a learned potential, quasi-harmonic to first order, at constant pressure, without any electrons' part, on a structure that the potential relaxed and DFT didn't predicts that CuAlSnS<sub>4</sub> (Imma, no. 74) has a heat capacity at constant pressure at 300 K by a learned potential of 156.1 J/(mol K).
a learned potential, quasi-harmonic to first order, at constant pressure, without any electrons' part, on a structure that the potential relaxed and DFT didn't gives Y<sub>2</sub>Cu<sub>3</sub>GaO<sub>6</sub> (C2/m, no. 12) a heat capacity at constant pressure at 300 K by a learned potential of 240 J/(mol K).
a learned potential, quasi-harmonic to first order, at constant pressure, without any electrons' part, on a structure that the potential relaxed and DFT didn't gives W<sub>7</sub>Mo<sub>24</sub>Pt (Fm-3m, no. 225) a heat capacity at constant pressure at 300 K by a learned potential of 749 J/(mol K).
a learned potential, quasi-harmonic to first order, at constant pressure, on a structure that the potential relaxed and DFT didn't predicts that Ti<sub>7</sub>TaC<sub>8</sub> (Fm-3m, no. 225) has a heat capacity at constant pressure at 300 K by a learned potential of 274 J/(mol K).
a learned potential, quasi-harmonic to first order, at constant pressure, on a structure that the potential relaxed and DFT didn't gives HfSi2 (P6222) a heat capacity at constant pressure at 300 K by a learned potential of 69.0 J/(mol K). In experiments on HfSi2 (Cmcm), the heat capacity is 66.53 J/(mol K) (298.15 K).
a learned potential, quasi-harmonic to first order, at constant pressure, without any electrons' part, on a structure that the potential relaxed and DFT didn't predicts that Sn3N4 (Fd-3m) has a heat capacity at constant pressure at 300 K by a learned potential of 128.1 J/(mol K).
a learned potential, quasi-harmonic to first order, at constant pressure, without any electrons' part, on a structure that the potential relaxed and DFT didn't gives TaMoB<sub>2</sub> (Amm2, no. 38) a heat capacity at constant pressure at 300 K by a learned potential of 74.8 J/(mol K).
a learned potential, quasi-harmonic to first order, at constant pressure, without any electrons' part, on a structure that the potential relaxed and DFT didn't gives ScGe (Cmcm) a heat capacity at constant pressure at 300 K by a learned potential of 47.2 J/(mol K).
a learned potential, quasi-harmonic to first order, at constant pressure, without any electrons' part, on a structure that the potential relaxed and DFT didn't predicts that Zr<sub>4</sub>TaNbN<sub>6</sub> (Pm, no. 6) has a heat capacity at constant pressure at 300 K by a learned potential of 227 J/(mol K).
a learned potential, quasi-harmonic to first order, at constant pressure, without any electrons' part, on a structure that the potential relaxed and DFT didn't gives MgCu<sub>4</sub>Sn (F-43m, no. 216) a heat capacity at constant pressure at 300 K by a learned potential of 146.4 J/(mol K).
a learned potential, quasi-harmonic to first order, at constant pressure, without any electrons' part, on a structure that the potential relaxed and DFT didn't gives TiRh2Cu (P4/mmm) a heat capacity at constant pressure at 300 K by a learned potential of 95.2 J/(mol K).
a learned potential, quasi-harmonic to first order, at constant pressure, on a structure that the potential relaxed and DFT didn't gives ZrNb<sub>2</sub>O<sub>6</sub> (P2<sub>1</sub>/c, no. 14) a heat capacity at constant pressure at 300 K by a learned potential of 171.9 J/(mol K).
a learned potential, quasi-harmonic to first order, at constant pressure, without any electrons' part, on a structure that the potential relaxed and DFT didn't gives Ti2Co2H (Cmce) a heat capacity at constant pressure at 300 K by a learned potential of 99.0 J/(mol K).
a learned potential, quasi-harmonic to first order, at constant pressure, without any electrons' part, on a structure that the potential relaxed and DFT didn't predicts that ordered TiGe<sub>0.75</sub>Si<sub>0.25</sub> (P2<sub>1</sub>/m, no. 11) has a heat capacity at constant pressure at 300 K by a learned potential of 45.4 J/(mol K).
a learned potential, quasi-harmonic to first order, at constant pressure, without any electrons' part, on a structure that the potential relaxed and DFT didn't predicts that La<sub>2</sub>InGa<sub>2</sub> (Cmmm, no. 65) has a heat capacity at constant pressure at 300 K by a learned potential of 123.5 J/(mol K).
a learned potential, quasi-harmonic to first order, at constant pressure, without any electrons' part, on a structure that the potential relaxed and DFT didn't gives K<sub>2</sub>Ba<sub>2</sub>Mg<sub>7</sub>Ga<sub>4</sub>F<sub>24</sub> (Fd-3m, no. 227) a heat capacity at constant pressure at 300 K by a learned potential of 878 J/(mol K).
a learned potential, quasi-harmonic to first order, at constant pressure, without any electrons' part, on a structure that the potential relaxed and DFT didn't gives Cu<sub>4</sub>Cd<sub>2</sub>Zn (R-3, no. 148) a heat capacity at constant pressure at 300 K by a learned potential of 174.3 J/(mol K).
a learned potential, quasi-harmonic to first order, at constant pressure, without any electrons' part, on a structure that the potential relaxed and DFT didn't predicts that MgCu<sub>4</sub>Cd<sub>2</sub> (R-3, no. 148) has a heat capacity at constant pressure at 300 K by a learned potential of 172.9 J/(mol K).
a learned potential, quasi-harmonic to first order, at constant pressure, without any electrons' part, on a structure that the potential relaxed and DFT didn't gives Mo<sub>2</sub>SbS<sub>2</sub> (P2<sub>1</sub>/m, no. 11) a heat capacity at constant pressure at 300 K by a learned potential of 110.0 J/(mol K).
a learned potential, quasi-harmonic to first order, at constant pressure, on a structure that the potential relaxed and DFT didn't predicts that Lu<sub>3</sub>Au<sub>3</sub>Sb<sub>4</sub> (I-43d, no. 220) has a heat capacity at constant pressure at 300 K by a learned potential of 248 J/(mol K).
a learned potential, quasi-harmonic to first order, at constant pressure, without any electrons' part, on a structure that the potential relaxed and DFT didn't gives AgMg<sub>2</sub>GaTe<sub>4</sub> (I-42m, no. 121) a heat capacity at constant pressure at 300 K by a learned potential of 190.4 J/(mol K).
a learned potential, quasi-harmonic to first order, at constant pressure, without any electrons' part, on a structure that the potential relaxed and DFT didn't gives BaMn2O(PO4)2 (Pnma) a heat capacity at constant pressure at 300 K by a learned potential of 238 J/(mol K).
a learned potential, quasi-harmonic to first order, at constant pressure, on a structure that the potential relaxed and DFT didn't predicts that Y<sub>8</sub>CP<sub>6</sub> (Fm-3m, no. 225) has a heat capacity at constant pressure at 300 K by a learned potential of 340 J/(mol K).
a learned potential, quasi-harmonic to first order, at constant pressure, on a structure that the potential relaxed and DFT didn't gives Cd<sub>2</sub>Mn<sub>3</sub>O<sub>8</sub> (C2/m, no. 12) a heat capacity at constant pressure at 300 K by a learned potential of 242 J/(mol K).